Computed values

SnAu3Ba [#129]
functional: DFT (r2SCAN)
free-carrier plasma energy without interband screening: 4.64 eV
lowest unscreened intraband plasma energy over electric-field directions: 4.19 eV
lowest plasmon excitation energy: 10.13 eV
−Re(ε)/Im(ε) at a wavelength of 633 nm: 0.36
αs (opaque sample): 42 %
luminous transmittance of a 10 nm thick film: 36 %

Al12GaZn3 [#123]
functional: DFT (r2SCAN)
free-carrier plasma energy without interband screening: 11.03 eV
lowest unscreened intraband plasma energy over electric-field directions: 10.85 eV
lowest plasmon excitation energy: 15.53 eV
−Re(ε)/Im(ε) at a wavelength of 633 nm: 1.2
αs (opaque sample): 10 %
luminous transmittance of a 10 nm thick film: 7 %

In10GaSn4 [I4/m]
functional: DFT (r2SCAN)
free-carrier plasma energy without interband screening: 5.27 eV
lowest unscreened intraband plasma energy over electric-field directions: 5.06 eV
lowest plasmon excitation energy: 11.65 eV
−Re(ε)/Im(ε) at a wavelength of 633 nm: 0.71
αs (opaque sample): 24 %
luminous transmittance of a 10 nm thick film: 17 %

PdIr2V2 [#127]
functional: DFT (r2SCAN)
free-carrier plasma energy without interband screening: 3.64 eV
lowest unscreened intraband plasma energy over electric-field directions: 2.98 eV
lowest plasmon excitation energy: 11.77 eV
αs (opaque sample): 39 %
luminous transmittance of a 10 nm thick film: 13 %
bandwidth of hyperbolic dispersion: 0.00 eV

ordered Hf0.5Ti0.5Fe [#225]
functional: DFT (r2SCAN)
free-carrier plasma energy without interband screening: 2.88 eV
lowest plasmon excitation energy: 10.71 eV
αs (opaque sample): 46 %
luminous transmittance of a 10 nm thick film: 14 %
⟨ε2^inter⟩ (800–2500 nm): 22

SrMgAu2Al2 [P-3m1]
functional: DFT (r2SCAN)
free-carrier plasma energy without interband screening: 5.54 eV
lowest unscreened intraband plasma energy over electric-field directions: 1.83 eV
lowest plasmon excitation energy: 8.34 eV
−Re(ε)/Im(ε) at a wavelength of 633 nm: 0.20
αs (opaque sample): 36 %
luminous transmittance of a 10 nm thick film: 31 %

PtRhAs [#216]
functional: DFT (r2SCAN)
free-carrier plasma energy without interband screening: 4.41 eV
lowest plasmon excitation energy: 9.10 eV
−Re(ε)/Im(ε) at a wavelength of 633 nm: 0.08
αs (opaque sample): 46 %
luminous transmittance of a 10 nm thick film: 30 %
⟨ε2^inter⟩ (800–2500 nm): 27

Y2IrGa6 [C2/m]
functional: DFT (r2SCAN)
free-carrier plasma energy without interband screening: 3.55 eV
lowest unscreened intraband plasma energy over electric-field directions: 3.31 eV
lowest plasmon excitation energy: 14.60 eV
αs (opaque sample): 43 %
luminous transmittance of a 10 nm thick film: 22 %
bandwidth of hyperbolic dispersion: 0.00 eV

Ba2Zn3GaAl4 [P-4m2]
functional: DFT (r2SCAN)
free-carrier plasma energy without interband screening: 4.70 eV
lowest unscreened intraband plasma energy over electric-field directions: 3.41 eV
lowest plasmon excitation energy: 11.50 eV
−Re(ε)/Im(ε) at a wavelength of 633 nm: 0.15
αs (opaque sample): 40 %
luminous transmittance of a 10 nm thick film: 23 %

Sc6P2TeSe3 [C2/m]
functional: DFT (r2SCAN)
free-carrier plasma energy without interband screening: 2.47 eV
lowest unscreened intraband plasma energy over electric-field directions: 1.63 eV
lowest plasmon excitation energy: 1.76 eV
energy width of the transparent range above the plasmon: 0.00 eV
αs (opaque sample): 57 %
luminous transmittance of a 10 nm thick film: 64 %

Y3SiS2 [#164]
functional: DFT (r2SCAN)
free-carrier plasma energy without interband screening: 3.99 eV
lowest unscreened intraband plasma energy over electric-field directions: 3.90 eV
lowest plasmon excitation energy: 16.87 eV
αs (opaque sample): 58 %
luminous transmittance of a 10 nm thick film: 48 %
bandwidth of hyperbolic dispersion: 0.00 eV

Y2Cu7In3 [P2/m]
functional: DFT (r2SCAN)
free-carrier plasma energy without interband screening: 4.98 eV
lowest unscreened intraband plasma energy over electric-field directions: 4.46 eV
lowest plasmon excitation energy: 12.55 eV
−Re(ε)/Im(ε) at a wavelength of 633 nm: 0.59
αs (opaque sample): 34 %
luminous transmittance of a 10 nm thick film: 40 %

Zr8NS2 [#12]
functional: DFT (r2SCAN)
free-carrier plasma energy without interband screening: 2.91 eV
lowest unscreened intraband plasma energy over electric-field directions: 2.50 eV
lowest plasmon excitation energy: 18.39 eV
αs (opaque sample): 42 %
luminous transmittance of a 10 nm thick film: 21 %
bandwidth of hyperbolic dispersion: 0.00 eV

Al3Ag2 [#166]
functional: DFT (r2SCAN)
free-carrier plasma energy without interband screening: 6.89 eV
lowest unscreened intraband plasma energy over electric-field directions: 5.37 eV
lowest plasmon excitation energy: 12.49 eV
−Re(ε)/Im(ε) at a wavelength of 633 nm: 1.1
αs (opaque sample): 21 %
luminous transmittance of a 10 nm thick film: 17 %

In3Au2Ca3 [#189]
functional: DFT (r2SCAN)
free-carrier plasma energy without interband screening: 5.13 eV
lowest unscreened intraband plasma energy over electric-field directions: 4.93 eV
lowest plasmon excitation energy: 7.16 eV
−Re(ε)/Im(ε) at a wavelength of 633 nm: 0.88
αs (opaque sample): 29 %
luminous transmittance of a 10 nm thick film: 32 %

Tl5Ca3 [#63]
functional: DFT (r2SCAN)
free-carrier plasma energy without interband screening: 3.34 eV
lowest plasmon excitation energy: 10.33 eV
−Re(ε)/Im(ε) at a wavelength of 633 nm: 1.1
αs (opaque sample): 26 %
luminous transmittance of a 10 nm thick film: 30 %
bandwidth of hyperbolic dispersion: 0.00 eV